First-principles data

At the DFT (r2SCAN) level, RuNb3(PO4)6 in R3 shows a magnetization of 0.024 T.
At the r2SCAN+U level, F12K2Ni3Pd in R-3m, No. 166 shows a magnetization of 0.087 T.
According to DFT (r2SCAN), AgCl6NaRh in P-31c, No. 163 has a magnetization of 0.057 T and a spin polarization at EF of -87 %.
According to r2SCAN+U, CeCr2O8Rb in C2/m, No. 12 has a magnetization of 0.051 T.
According to r2SCAN+rVV10, Ba8CuN2 in C2/m has a magnetization of 0.013 T and a spin polarization at EF of 22 %.
According to DFT (r2SCAN), Mn2Co in Imma has a magnetization of 1.53 T and a spin polarization at EF of 32 %.
At the DFT (r2SCAN) level, Fe8IrMo3 in P3m1, No. 156 shows a magnetization of 1.54 T and a spin polarization at EF of -39 %.
At the r2SCAN+U level, O4PaU in P4/mmm, No. 123 shows a magnetization of 0.42 T and a spin polarization at EF of 99 %.